[DFT (PBEsol)] Cd2Hg3STe4 (Cm): bulk modulus = 44 GPa
[r²SCAN+rVV10] C10H7Cu3I2N2S (C2/m): bulk modulus = 19 GPa
[r2SCAN meta-GGA] Al1 C1 Mn3 (Pm-3m, #221): bulk modulus = 117 GPa
[r2SCAN meta-GGA] As6 Sc5 Zr5 (Amm2, #38): bulk modulus = 114 GPa
[DFT (PBEsol)] hexagonal CsMgCl3 (P63/mmc): bulk modulus = 16 GPa
[r2SCAN meta-GGA] Ga3 Ru4 Sc1 (Pmmm, #47): bulk modulus = 198 GPa
[r2SCAN meta-GGA] Y6CP2Te3 (C2/m): bulk modulus = 80 GPa
[HSE06 hybrid DFT] Al1 Rh4 Zn3 (I4/mmm, #139): bulk modulus = 195 GPa
[r²SCAN+rVV10] Al1 P1 Se1 Zn1 (R3m, #160): bulk modulus = 79 GPa
[r²SCAN+rVV10] Cd3 Mg1 Te4 (Amm2, #38): bulk modulus = 42 GPa
[r²SCAN+U] Li6CoCl8 Suzuki phase: bulk modulus = 31 GPa
[DFT (PBEsol)] Ga5 In1 Ir4 Pd2 (I4/mmm, #139): bulk modulus = 201 GPa
[r2SCAN meta-GGA] C2 S1 Ti3 (P63/mmc, #194): bulk modulus = 208 GPa
[r²SCAN+D4] I8 Nb3 (P3m1, #156): bulk modulus = 23 GPa
[r2SCAN meta-GGA] La1 Mg1 N1 O1 (Pca21, #29): bulk modulus = 99 GPa
[r2SCAN meta-GGA] Co2 In1 Zr2 (P4/mbm, #127): bulk modulus = 122 GPa
[PET-OMAD-S (machine-learned potential)] GaAl2P3 (C222): bulk modulus = 81 GPa
[r2SCAN meta-GGA] BaSrRuO4 (I4mm): bulk modulus = 132 GPa
[DFT (PBEsol)] Mo1 Pd1 (Pmma, #51): bulk modulus = 259 GPa
[r2SCAN meta-GGA] Al2 Cu1 Ni5 (I4/mmm, #139): bulk modulus = 197 GPa
[r2SCAN meta-GGA] C1 N1 Zr4 (I41md, #109): bulk modulus = 171 GPa
[r2SCAN meta-GGA] Hf3 O8 Zr1 (I-42m, #121): bulk modulus = 197 GPa
[PET-MAD-S 1.6 (machine-learned potential)] B1 Mg3 N3 (P4/mmm, #123): bulk modulus = 118 GPa
[r²SCAN+rVV10] Au3 Ca4 Sb1 (Im-3m, #229): bulk modulus = 56 GPa